| crystal | space group | case | method | remark | result |
|---|---|---|---|---|---|
| β-W-type InNb3 | - | (110) slab, top layer half a plane of Nb, then In and, on the other side, top layer half a plane of Nb, then Nb and Nb | r²SCAN | - | mean E_surf 2.08 J m-2; azimuthally averaged mean surface stress (tensile > 0) 1.5 N/m |
| Ru7IrO16 | Immm | (010) surface, ending in 4 O over Ru7IrO8 | r²SCAN | - | outward relaxation of surface O atoms relative to the slab center 0.01 angstrom |
| VMg4O5 | C2/m, no. 12 | temperature: 300, mass of: V, mass: 24.3 | Boltzmann equation in r²SCAN+U, with V's mass set to 24.3 | without scattering by spins | lattice thermal conductivity along the b axis at 300 K (BTE, r2SCAN+U) with the atomic mass of one element modified 39.76 W m⁻¹ K⁻¹; c-axis lattice thermal conductivity at 300 K from the Boltzmann transport equation in r2SCAN+U with the atomic mass of one element modified 32.48 W m⁻¹ K⁻¹ |
| GaSc | Cmcm, no. 63 | - | r²SCAN | - | abs. cross section per particle volume (small sphere in water, 400–700 nm) 20 μm²/μm³; abs. cross section per particle volume (small sphere in water, 700–1350 nm) 6.5 μm²/μm³ |